C36H30Br2MnO2P2 (space group P1); r²SCAN+rVV10; VB1–VB2 splitting in the spin channel of the VBM 0.13 eV; energy distance to the opposite-spin VBM 0.97 eV